According to r2SCAN's bands fitted to HSE06's (with spin-orbit coupling), SrAlSiN3 [P2_1] has a SOC-included HSE06 gap of the input bands of 4.61 eV.
According to r2SCAN's bands fitted to HSE06's (with spin-orbit coupling), Bi2Se2S [Pnma] has a SOC-included HSE06 gap of the input bands of 0.90 eV.
At the r2SCAN's bands fitted to HSE06's (with spin-orbit coupling) level, BaCaCd2Sn2P4 [R3m] (temperature: 600, bands: hse06, carriers: holes, doping: 19) shows a SOC-included HSE06 gap of the input bands of 0.39 eV.
According to r2SCAN's bands fitted to HSE06's (with spin-orbit coupling), wurtsalt ZnZrN2 [P3m1] has a SOC-included HSE06 gap of the input bands of 3.22 eV.
According to r2SCAN's bands fitted to HSE06's (with spin-orbit coupling), GaGeO2N [C2/m] (temperature: 300, bands: hse06, carriers: electrons, doping: 19) has a SOC-included HSE06 gap of the input bands of 3.73 eV.
According to r2SCAN's bands fitted to HSE06's (with spin-orbit coupling), Sc6MoO12 [R-3] has a SOC-included HSE06 gap of the input bands of 3.79 eV.
According to r2SCAN's bands fitted to HSE06's (with spin-orbit coupling), BaCu2O2 [I41/amd] (temperature: 900, bands: hse06, carriers: electrons, doping: 19) has a SOC-included HSE06 gap of the input bands of 2.70 eV.
According to r2SCAN's bands fitted to HSE06's (with spin-orbit coupling), TiPtSi [F-43m] (temperature: 900, bands: hse06, carriers: holes, doping: 19) has a SOC-included HSE06 gap of the input bands of 1.56 eV.
At the r2SCAN's bands fitted to HSE06's (with spin-orbit coupling) level, BaHfTe3 [Pnma] (temperature: 600, bands: hse06, carriers: electrons, doping: 19) shows a SOC-included HSE06 gap of the input bands of 0.48 eV.